crystal & symmetry & functional & principal EFG component V$_{zz}$ at the Mg site [×10²¹ V/m²] & principal EFG component V$_{zz}$ at the Zn site [×10²¹ V/m²] & η$_Q$(Zn) & magnitude of the Zn quadrupole coupling constant [MHz] & Zn NQR frequency ν$_{NQR}$ (highest line) [MHz] \\
\hline
C15 MgZn2 & Fd-3m & DFT-r2SCAN & 0.00 & -1.53 & 0.00 & 4.51 & 1.35 \\